FrLuTe2 (P63/mmc) by DFT (PBEsol) -> volume of the unit cell 298.2 Å³, number of formula units Z 2
NbAl (P4/nmm, #129) by DFT (PBEsol) -> conventional cell volume 67.91 Å³, number of formula units Z 2